[HSE06] Bi2Be3Cl12 (bismuth beryllium chloride) (space group No. 38): computed band gap Eg = 2.94 eV
[the Boltzmann equation for a metal (on r²SCAN's electron-phonon coupling, with PBEsol's spin-orbit correction)] IrZn intermetallic (space group No. 187): electron mean free path λ at 300 K (r2SCAN, with any SOC correction) = 9.2 nm, phonon contribution to the electrical resistivity at 300 K at the r2SCAN level, with any spin-orbit coupling (SOC) correction included = 10.22 μΩ·cm, ρ(300 K) for 8 nm × 8 nm wire (r2SCAN, SOC-corrected where applicable) = 11.1 μΩ·cm, electron transport relaxation time τtr at 300 K (Drude model, r2SCAN, incl. any SOC correction) = 10.7 fs, ratio of the resistivity along the least conductive direction to that along the most conductive = 2.81, electrical resistivity due to phonon scattering at 300 K along the least resistive direction = 5.83 μΩ·cm